tetragonal Sc12IrIn3 in No. 123 by DFT-r2SCAN => total ms (with SOC) 3.81 μB per formula unit
triclinic FrNp2O6 in No. 2 by r²SCAN+U => total ms (with SOC) 1.87 μB per formula unit
monoclinic Y8IrCu2 in No. 12 by DFT-r2SCAN => total ms (with SOC) 0.77 μB per formula unit
trigonal Ba3Sc2TaO9 in No. 164 by DFT-r2SCAN => total ms (with SOC) 1.00 μB per formula unit
monoclinic Ba2AuIn3 in No. 8 by DFT-r2SCAN => total ms (with SOC) 0.19 μB per formula unit
rhombohedral SrBiF6 in No. 166 by r²SCAN+rVV10 => total ms (with SOC) 0.88 μB per formula unit
tetragonal Y4Mg3Ir in No. 123 by DFT-r2SCAN => total ms (with SOC) 0.43 μB per formula unit
monoclinic Sr8In2Sn in No. 12 by DFT-r2SCAN => total ms (with SOC) 1.85 μB per formula unit